DFT results

compound & space group & theory & result \\
\hline
La4Rh3Ga & Pmm2 & r²SCAN & energy above the convex hull 47 meV per atom; crystal binding energy relative to isolated atoms 5.10 eV atom⁻¹; D(E$_{F}$) 0.58 per eV per atom; bare electronic specific heat coefficient γ 10.96 mJ/(mol K²); mass density 7.84 g/cm³ \\
Ga$_{3}$Sr$_{3}$Si$_{2}$ & No. 63 & r²SCAN & energy above the convex hull 54 meV per atom; crystal binding energy relative to isolated atoms 3.44 eV atom⁻¹; D(E$_{F}$) 0.33 per eV per atom; bare electronic specific heat coefficient γ 6.24 mJ/(mol K²); mass density 4.28 g/cm³ \\
La4CoBi2 & I4/mmm & r²SCAN+rVV10 & energy above the convex hull 15 meV per atom; crystal binding energy relative to isolated atoms 4.64 eV atom⁻¹; D(E$_{F}$) 0.70 per eV per atom; bare electronic specific heat coefficient γ 11.62 mJ/(mol K²); mass density 7.73 g/cm³; heat of formation with spin-orbit effects included -0.766 eV atom⁻¹ \\
Ga$_{4}$Cu$_{4}$Ba & No. 87 & r²SCAN & energy above the convex hull 79 meV per atom; crystal binding energy relative to isolated atoms 3.43 eV atom⁻¹; D(E$_{F}$) 0.17 per eV per atom; bare electronic specific heat coefficient γ 3.60 mJ/(mol K²); mass density 6.83 g/cm³ \\
Nb4InGaB2 & P-6m2 & r²SCAN & energy above the convex hull 89 meV per atom; crystal binding energy relative to isolated atoms 5.92 eV atom⁻¹; D(E$_{F}$) 0.28 per eV per atom; bare electronic specific heat coefficient γ 5.36 mJ/(mol K²); mass density 7.58 g/cm³ \\
TlPd$_{5}$Se & No. 123 & r²SCAN & energy above the convex hull 3 meV per atom; crystal binding energy relative to isolated atoms 3.85 eV atom⁻¹; D(E$_{F}$) 0.45 per eV per atom; bare electronic specific heat coefficient γ 7.49 mJ/(mol K²); mass density 11.47 g/cm³; heat of formation with spin-orbit effects included -0.256 eV atom⁻¹ \\
Zn$_{7}$Zr$_{2}$ & No. 166 & r²SCAN & energy above the convex hull 35 meV per atom; crystal binding energy relative to isolated atoms 2.67 eV atom⁻¹; D(E$_{F}$) 0.49 per eV per atom; bare electronic specific heat coefficient γ 10.26 mJ/(mol K²); mass density 7.51 g/cm³ \\
Co$_{2}$Y$_{2}$SiC & No. 71 & r²SCAN & energy above the convex hull 0.0 meV per atom; crystal binding energy relative to isolated atoms 5.54 eV atom⁻¹; D(E$_{F}$) 0.18 per eV per atom; bare electronic specific heat coefficient γ 2.58 mJ/(mol K²); mass density 5.63 g/cm³ \\
Ti3Co2Si4 & C2/m & r²SCAN & energy above the convex hull 81 meV per atom; crystal binding energy relative to isolated atoms 5.34 eV atom⁻¹; D(E$_{F}$) 0.40 per eV per atom; bare electronic specific heat coefficient γ 8.46 mJ/(mol K²); mass density 5.10 g/cm³ \\
Al$_{6}$LaCa$_{2}$ & No. 191 & r²SCAN & energy above the convex hull 78 meV per atom; crystal binding energy relative to isolated atoms 3.64 eV atom⁻¹; D(E$_{F}$) 0.46 per eV per atom; bare electronic specific heat coefficient γ 9.72 mJ/(mol K²); mass density 2.99 g/cm³ \\
In$_{3}$CuZr$_{5}$ & No. 189 & r²SCAN & energy above the convex hull 36 meV per atom; crystal binding energy relative to isolated atoms 4.73 eV atom⁻¹; D(E$_{F}$) 0.82 per eV per atom; bare electronic specific heat coefficient γ 17.37 mJ/(mol K²); mass density 7.43 g/cm³ \\
YPdSn2 & P4/nmm & r²SCAN & energy above the convex hull 42 meV per atom; crystal binding energy relative to isolated atoms 4.39 eV atom⁻¹; D(E$_{F}$) 0.29 per eV per atom; bare electronic specific heat coefficient γ 2.76 mJ/(mol K²); mass density 7.67 g/cm³; heat of formation with spin-orbit effects included -0.706 eV atom⁻¹ \\
ordered NiSeBr$_{0.5}$Cl$_{0.5}$ & No. 25 & r²SCAN+rVV10 & energy above the convex hull 109 meV per atom; crystal binding energy relative to isolated atoms 3.52 eV atom⁻¹; D(E$_{F}$) 0.35 per eV per atom; bare electronic specific heat coefficient γ 2.49 mJ/(mol K²); mass density 5.37 g/cm³ \\
Ag$_{2}$RuV & No. 129 & r²SCAN & energy above the convex hull 97 meV per atom; crystal binding energy relative to isolated atoms 4.24 eV atom⁻¹; D(E$_{F}$) 0.50 per eV per atom; bare electronic specific heat coefficient γ 4.72 mJ/(mol K²); mass density 9.89 g/cm³ \\
Al$_{2}$Au$_{3}$Sr & No. 62 & r²SCAN & energy above the convex hull 0.0 meV per atom; crystal binding energy relative to isolated atoms 3.91 eV atom⁻¹; D(E$_{F}$) 0.39 per eV per atom; bare electronic specific heat coefficient γ 5.52 mJ/(mol K²); mass density 9.68 g/cm³; heat of formation with spin-orbit effects included -0.724 eV atom⁻¹ \\
SnTaSc & No. 129 & r²SCAN & energy above the convex hull 55 meV per atom; crystal binding energy relative to isolated atoms 5.51 eV atom⁻¹; D(E$_{F}$) 0.63 per eV per atom; bare electronic specific heat coefficient γ 4.47 mJ/(mol K²); mass density 8.86 g/cm³; heat of formation with spin-orbit effects included -0.425 eV atom⁻¹ \\
AgCuLaCa & No. 216 & r²SCAN & energy above the convex hull 52 meV per atom; crystal binding energy relative to isolated atoms 3.38 eV atom⁻¹; D(E$_{F}$) 0.74 per eV per atom; bare electronic specific heat coefficient γ 7.00 mJ/(mol K²); mass density 5.87 g/cm³ \\
YCa$_{6}$S$_{8}$ & No. 225 & r²SCAN & energy above the convex hull 97 meV per atom; crystal binding energy relative to isolated atoms 4.96 eV atom⁻¹; D(E$_{F}$) 0.58 per eV per atom; bare electronic specific heat coefficient γ 20.4 mJ/(mol K²); mass density 2.65 g/cm³ \\
Sc6CuAu5 & Cmmm & r²SCAN & energy above the convex hull 3 meV per atom; crystal binding energy relative to isolated atoms 4.53 eV atom⁻¹; D(E$_{F}$) 0.61 per eV per atom; bare electronic specific heat coefficient γ 17.3 mJ/(mol K²); mass density 9.58 g/cm³; heat of formation with spin-orbit effects included -0.794 eV atom⁻¹ \\
Ti$_{2}$HfSe$_{4}$ & No. 12 & r²SCAN & energy above the convex hull 40 meV per atom; crystal binding energy relative to isolated atoms 5.05 eV atom⁻¹; D(E$_{F}$) 0.35 per eV per atom; bare electronic specific heat coefficient γ 5.81 mJ/(mol K²); mass density 6.64 g/cm³; heat of formation with spin-orbit effects included -1.356 eV atom⁻¹ \\
SnZn$_{3}$Au$_{4}$Ba$_{2}$ & No. 115 & r²SCAN & energy above the convex hull 33 meV per atom; crystal binding energy relative to isolated atoms 3.11 eV atom⁻¹; D(E$_{F}$) 0.37 per eV per atom; bare electronic specific heat coefficient γ 8.7 mJ/(mol K²); mass density 9.73 g/cm³; heat of formation with spin-orbit effects included -0.575 eV atom⁻¹ \\
MnPd4Al5 & P4/mmm & r²SCAN & energy above the convex hull 40 meV per atom; crystal binding energy relative to isolated atoms 4.53 eV atom⁻¹; D(E$_{F}$) 0.34 per eV per atom; bare electronic specific heat coefficient γ 8.1 mJ/(mol K²); mass density 7.20 g/cm³ \\
Cs4TlAg3F12 & Im-3m & r²SCAN & energy above the convex hull 5 meV per atom; crystal binding energy relative to isolated atoms 3.40 eV atom⁻¹; D(E$_{F}$) 0.15 per eV per atom; bare electronic specific heat coefficient γ 7.2 mJ/(mol K²); mass density 5.88 g/cm³; heat of formation with spin-orbit effects included -2.192 eV atom⁻¹ \\
VSc$_{3}$C$_{3}$ & No. 63 & r²SCAN & energy above the convex hull 63 meV per atom; crystal binding energy relative to isolated atoms 6.25 eV atom⁻¹; D(E$_{F}$) 0.09 per eV per atom; bare electronic specific heat coefficient γ 1.54 mJ/(mol K²); mass density 3.82 g/cm³ \\